compound	space group	system	functional	remark	γ<sub>surf</sub> [J/m^2]
H4 Rb2 Zn1(010)	Pnma, no. 62	terminated by H over Rb<sub>2</sub>ZnH<sub>2</sub>	r2SCAN meta-GGA	-	0.3
hafnium digermanide (HfGe<sub>2</sub>)	Fddd, no. 70	(101) face	r2SCAN meta-GGA	-	1.5
Ag6 Au3 In2(001)	C2/m, no. 12	10.1 Å film	DFT (PBEsol)	-	1.1
ruthenium oxide (RuO<sub>2</sub>)	P4<sub>2</sub>/mnm, no. 136	(100) face	r2SCAN meta-GGA	-	1.7
Pd4 Si1(110)	Cmmm, no. 65	terminated by Pd over Pd and Si	r2SCAN meta-GGA	-	1.5
PtZn3	I4/mmm	(100) surface, 9.5 Å film	DFT (PBEsol)	-	1.4
Ag1 Al1 Cd1 Te3(010)	Cc, no. 9	-	r2SCAN+rVV10	-	0.4
Mg1 S2 Zn1(11-20)	P3m1, no. 156	9.7 Å film	r2SCAN+rVV10	doubtful: it includes the strain energy of another functional's geometry	0.7
Mn3 Pd2 Rh1(310)	C2/m, no. 12	-	r2SCAN meta-GGA	-	1.7
K1 S2 Yb1(10-14)	R-3m, no. 166	terminated by S over KYb	r2SCAN meta-GGA	-	0.4
Au1 La1 O1(101)	P4/nmm, no. 129	7.0 Å film	AM05	doubtful: it includes the strain energy of another functional's geometry	0.7
Co1 Ni1 Si2(101)	P2<sub>1</sub>/m, no. 11	no spin	r2SCAN meta-GGA	-	2.2
Ga3 Hf3 Nb2(21-31)	P6<sub>3</sub>/mcm, no. 193	-	r2SCAN meta-GGA	-	2.3
R-Nb2O5	C2/m	(311) surface, ending in half a plane of O over half a plane of Nb, half a plane of O and O	r2SCAN meta-GGA	-	0.6
CaGaBr3	R-3c	(01-15) surface	r2SCAN meta-GGA	perhaps lowered by a distortion	0.1
simple cubic barium bismuthate(110)	-	-	r2SCAN meta-GGA	-	0.5